kawazulite (Bi2Te2Se) by r2SCAN → density ρ 7.24 g/cm3, energy relative to competing phases -11 meV per atom, cohesive energy per atom 2.67 eV/atom [experiment: density 8.08 g/cm³ (kawazulite, calculated from X-ray cell)]
NiRhAl2 in P4/mmm by r2SCAN → density ρ 7.15 g/cm3, energy relative to competing phases 24 meV per atom, cohesive energy per atom 5.22 eV/atom, density of states at the Fermi energy 0.39 per eV per atom
KBe2TaO5 in R3m by r2SCAN → density ρ 5.64 g/cm3, energy relative to competing phases 120 meV per atom, cohesive energy per atom 6.23 eV/atom
Ca3WInAs5 in P63mc by r2SCAN → density ρ 4.56 g/cm3, energy relative to competing phases 336 meV per atom, cohesive energy per atom 3.64 eV/atom, density of states at the Fermi energy 0.20 per eV per atom